Simulation summary

Rb2PtH4 in I4/mmm, No. 139, constrained to the K2PtH4 lattice
functional: HSE06+BSE
energy of the lowest bright exciton: 2.677 eV
refractive index at 589 nm with excitons: 2.080